DFT results

Formula  Symmetry  System  Method  Remark  Result
Sb<sub>2</sub>Te<sub>3</sub>  #167  +2% strain along the [1-100] axis, no transverse cell relaxation  HSE06  -  energy relative to the unstrained structure 0.211 meV per atom; uniaxial tensile stress (negative in compression) 0.250 GPa
Hf<sub>3</sub>S<sub>3</sub>Se<sub>2</sub>Te  #156  (0001)-plane biaxial strain: +1.5%  r2SCAN+D3(BJ)-ATM  -  energy relative to the unstrained structure 4.968 meV per atom; ⟨σ<sub>∥</sub>⟩ (tension positive) 2.077 GPa
Zr<sub>2</sub>HfN  #5  under uniaxial strain of +1% in the [100] direction  MACE-MPA-0 (machine-learned potential)  -  energy relative to the unstrained structure 0.905 meV per atom; uniaxial tensile stress (negative in compression) 1.621 GPa
GaAl3N4  Amm2  +2% uniaxial strain along [100]  PET-MAD-S 1.6+D3(BJ) (machine-learned potential)  -  energy relative to the unstrained structure 4.162 meV per atom; uniaxial tensile stress (negative in compression) 6.216 GPa
In<sub>8</sub>Co  #189  (0001)-plane biaxial strain: -0.75%  PBEsol  doubtful  energy relative to the unstrained structure 0.556 meV per atom
γ-GaSe  -  +1.6% strain along the [11-20] axis, no transverse cell relaxation  BEEF-vdW  -  energy relative to the unstrained structure 1.505 meV per atom; uniaxial tensile stress (negative in compression) 1.225 GPa
In2Al2P3As  R3m  +3% biaxial strain in the (0001) plane, other dimensions held  optB86b-vdW  -  energy relative to the unstrained structure 20.74 meV per atom; ⟨σ<sub>∥</sub>⟩ (tension positive) 4.364 GPa
Se<sub>2</sub>S  #5  (010)-plane biaxial strain: -0.5%  r2SCAN+D3(BJ)  doubtful: it relaxed to a cell whose proportions differ from the given one's by over 8%  energy relative to the unstrained structure 0.251 meV per atom; ⟨σ<sub>∥</sub>⟩ (tension positive) -0.310 GPa
Sr4NbSb3O14  Cm  +2% biaxial strain in the (001) plane, other dimensions held  SevenNet-l3i5 (machine-learned potential)  -  energy relative to the unstrained structure 9.951 meV per atom; ⟨σ<sub>∥</sub>⟩ (tension positive) 5.209 GPa
Sn<sub>2</sub>BaTl<sub>2</sub>Te<sub>4</sub>  #12  under uniaxial strain of -1.5% in the [010] direction  PBEsol  -  energy relative to the unstrained structure 0.960 meV per atom; uniaxial tensile stress (negative in compression) -0.602 GPa
SnGeSi<sub>4</sub>  #119  shear strain of +1.2% between the [110] and [001] directions  GFN1-xTB (tight binding)  -  energy relative to the unstrained structure 0.398 meV per atom; shear stress component 0.457 GPa
GeSi<sub>5</sub>  #119  under uniaxial strain of -2% in the [110] direction  r2SCAN  -  energy relative to the unstrained structure 3.349 meV per atom; uniaxial tensile stress (negative in compression) -2.558 GPa
GaInPSb  #160  under uniaxial strain of -1.5% in the [11-20] direction  PBEsol  -  energy relative to the unstrained structure 1.445 meV per atom; uniaxial tensile stress (negative in compression) -0.974 GPa
delafossite AlAgO<sub>2</sub>  #166  shear strain of +4.5% between the [0001] and [11-20] directions  SG4  -  energy relative to the unstrained structure 1.199 meV per atom; shear stress component 0.779 GPa
CaAg<sub>2</sub>SiS<sub>4</sub>  #31  (001)-plane biaxial strain: -1.5%  SevenNet-0 (machine-learned potential)  -  energy relative to the unstrained structure 1.720 meV per atom; ⟨σ<sub>∥</sub>⟩ (tension positive) -0.760 GPa
InPd<sub>7</sub>  #139  +3% strain along the [100] axis, no transverse cell relaxation  GFN1-xTB (tight binding)  -  energy relative to the unstrained structure 7.684 meV per atom; uniaxial tensile stress (negative in compression) 4.346 GPa
MgCaSeS  #38  under uniaxial strain of -1.2% in the [010] direction  r2SCAN  -  energy relative to the unstrained structure 0.727 meV per atom; uniaxial tensile stress (negative in compression) -0.822 GPa
Mo<sub>6</sub>Ta<sub>2</sub>TiZr  #38  (001)-plane biaxial strain: -0.5%  PET-OMat-S (machine-learned potential)  -  energy relative to the unstrained structure 0.613 meV per atom; ⟨σ<sub>∥</sub>⟩ (tension positive) -1.156 GPa
Cd2OTe  I-42d  +1.5% biaxial strain in the (100) plane  r2SCAN  -  energy relative to the unstrained structure 1.329 meV per atom; ⟨σ<sub>∥</sub>⟩ (tension positive) 0.607 GPa
TiTa4Fe5  P4/mmm  +1.2% biaxial strain in the (001) plane  EAM (force field)  -  energy relative to the unstrained structure 1.403 meV per atom; ⟨σ<sub>∥</sub>⟩ (tension positive) 1.402 GPa
LaCO3F  P-62m  +2.4% shear strain between [0001] and [11-20]  PBEsol  -  energy relative to the unstrained structure 0.793 meV per atom; shear stress component 0.866 GPa
Mg2H2O3  P-3m1  -2% uniaxial strain along [11-20]  r2SCAN+D3(BJ)-ATM  -  energy relative to the unstrained structure 2.208 meV per atom; uniaxial tensile stress (negative in compression) -4.289 GPa
In<sub>4</sub>Te<sub>2</sub>SeS  #160  (0001)-plane biaxial strain: +0.75%  rVV10  -  energy relative to the unstrained structure 0.650 meV per atom; ⟨σ<sub>∥</sub>⟩ (tension positive) 0.418 GPa
GaCu<sub>8</sub>  #139  under uniaxial strain of +2% in the [001] direction  PET-OMat-S (machine-learned potential)  -  energy relative to the unstrained structure 1.082 meV per atom; uniaxial tensile stress (negative in compression) 1.469 GPa
PdFe<sub>4</sub>Hf  #216  shear strain of +6.75% between the [110] and [001] directions  MACE-MPA-0 (machine-learned potential)  -  energy relative to the unstrained structure 18.56 meV per atom; shear stress component 6.294 GPa
PbS  #38  (001)-plane biaxial strain: +1%  PBEsol  -  energy relative to the unstrained structure 0.491 meV per atom; ⟨σ<sub>∥</sub>⟩ (tension positive) 0.316 GPa
CuAlTe2  I-42d  -1.6% biaxial strain in the (001) plane  r2SCAN  -  energy relative to the unstrained structure 3.348 meV per atom; ⟨σ<sub>∥</sub>⟩ (tension positive) -1.238 GPa
w-AlN  -  under uniaxial strain of +0.5% in the [0001] direction  r2SCAN  -  energy relative to the unstrained structure 0.281 meV per atom; uniaxial tensile stress (negative in compression) 1.737 GPa
h-BN  -  (0001)-plane biaxial strain: -2.4%  GFN1-xTB (tight binding)  -  energy relative to the unstrained structure 38.48 meV per atom; ⟨σ<sub>∥</sub>⟩ (tension positive) -29.18 GPa
Hg<sub>2</sub>SnZn<sub>3</sub>S<sub>6</sub>  #1  under uniaxial strain of -3.6% in the [100] direction  r2SCAN  -  energy relative to the unstrained structure 4.358 meV per atom; uniaxial tensile stress (negative in compression) -1.548 GPa
CaWMnP2  I-4m2  -2% uniaxial strain along [100]  PET-OMat-S (machine-learned potential)  -  energy relative to the unstrained structure 0.426 meV per atom; uniaxial tensile stress (negative in compression) -0.411 GPa
chalcopyrite SnCdSb<sub>2</sub>  -  (100)-plane biaxial strain: +1.2%  HSE06  -  energy relative to the unstrained structure 2.244 meV per atom; ⟨σ<sub>∥</sub>⟩ (tension positive) 0.862 GPa